According to r2SCAN and r2SCAN+rVV10, In2SnSe5 (P1) (remark: signs depend on the cell's orientation) has an electrons' part of the Pockels coefficient (r22) of 3.34 pm/V, an electrons' part of the Pockels coefficient (r13) of 3.13 pm/V, an electrons' part of the Pockels coefficient (r51) of 3.07 pm/V, an electrons' part of the Pockels coefficient (r32) of -2.63 pm/V, an electrons' part of the Pockels coefficient (r31) of -3.27 pm/V and an electrons' part of the Pockels coefficient (r43) of -3.09 pm/V.

At the r2SCAN+U level, Zn2Fe7O12 (No. 141) shows a magnetic moment of 1.24 μB per atom.

At the rMS-RPBEl level, WP2 (C2/m) (+3% biaxial strain in the (100) plane) shows a density of states within about 0.2 eV of the Fermi level of 0.271 states/eV per atom, an energy relative to the unstrained cell of 30.45 meV/atom and a mean in-plane stress, positive in tension of 10.70 GPa.

According to r2SCAN, the (01-15) surface of Zr2Ru3Sb2 (R3m) (ending in Sb over Ru, from the bulk band edges) has a surface ionization energy of 4.13 eV.